Crystal	Symmetry	Method	Electronic permittivity by r2SCAN	observed
AgKRbSeCl	Cmc21	DFT (r2SCAN)	4.49	-
Ca2SrGeS4	Cm	DFT (r2SCAN)	5.69	-
CuIn3P2S2	P-4m2	DFT (r2SCAN)	9.94	-
ZnBe3Te4	I-42m	DFT (r2SCAN)	7.15	-
ZrO2	Pca21	DFT (r2SCAN)	5.04	ZrO2 (phase not stated): electronic permittivity 4.8 (from refractive index squared)
SbBO6Te	P21	DFT (r2SCAN)	3.71	-
Hf3SiO8	I-42m	DFT (r2SCAN)	4.35	-
InNaSi2O6	C2/c	DFT (r2SCAN)	2.87	-